| Crystal | Space group | Method | Result |
|---|---|---|---|
| La8In3 | C2/m | DFT (r2SCAN) | unit-cell volume 716.1 Å³; number of atoms in the cell 22 |
| Ba2MgF6 | I4/mmm | DFT (r2SCAN) | unit-cell volume (Z = 2) 266.5 Å³ |
| zinc-blende InAs | F-43m | DFT-PBEsol | unit-cell volume 226.2 Å³; number of formula units Z 4 |
| LiTiO2 | I4_1/amd | DFT (r2SCAN) | unit-cell volume (16 atoms) 137.9 Å³; volume per atom 8.620 Å³ |
| Be(CN)2 | P4_2nm | optB86b-vdW | unit-cell volume 153.0 Å³; number of formula units Z 2 |
| TiRh5 | Cmmm | DFT (r2SCAN) | unit-cell volume 166.7 Å³; number of formula units Z 2 |
| elpasolite cesium silver bismuth chloride | - | DFT-PBEsol | unit-cell volume (40 atoms) 1216 Å³ |
| SnHg3Se3Te | P4mm | DFT (LDA) | unit-cell volume (8 atoms) 193.9 Å³ |
| YTaSi2 | Pmc2_1 | DFT-PBEsol | unit-cell volume 139.6 Å³; number of formula units Z 2; volume per atom 17.44 Å³ |
| TmAu | Cmcm | DFT-PBEsol | unit-cell volume (8 atoms) 175.8 Å³ |
| Rb3Tl3As2 | Cmcm | r²SCAN+rVV10 | unit-cell volume 1090 Å³; number of atoms in the cell 32; volume per atom 34.07 Å³ |
| CsRbCu4Cl4I2 | Pm | DFT-PBEsol | unit-cell volume 324.1 Å³; number of formula units Z 1; volume per atom 27.01 Å³ |